DFT results

## InCd2CuSe4 (Cm, no. 8)
r2SCAN results
magnetization M: 0.0 μ_B/atom

## MnBaO3 (P63mc, no. 186)
rev-vdW-DF2 results
remark: in its own antiferromagnetic order
magnetization M: 0.0 μ_B/atom

## Mo3AlN5 (P4/nmm, no. 129)
r2SCAN results
magnetization M: 0.0 μ_B/atom

## Co3VTi2 (P4/mmm, no. 123)
r2SCAN results
magnetization M: 0.6 μ_B/atom

## Nb3MgLiO6 (P6322, no. 182)
r2SCAN results
magnetization M: 0.0 μ_B/atom

## V4Mn3NdO12 (Im-3, no. 204)
r2SCAN+U results
remark: 4f moments left out
magnetization M: 1.0 μ_B/atom

## K3TlCo2F9 (P-3m1)
r2SCAN+U results
magnetization M: 0.0 μ_B/atom

## Sn2Al3Ru8V3 (Pm-3m, no. 221)
r2SCAN+rVV10 results
magnetization M: 0.0 μ_B/atom

## WCuO3F2 (P21/m, no. 11)
r2SCAN+U+rVV10 results
magnetization M: 0.0 μ_B/atom

## AlGa2InO6 (Pna21, no. 33)
r2SCAN results
magnetization M: 0.0 μ_B/atom

## MnPd4PtAs (P4/mmm)
r2SCAN results
magnetization M: 0.7 μ_B/atom

## In3NiY4 (P4/mmm, no. 123)
r2SCAN results
magnetization M: 0.0 μ_B/atom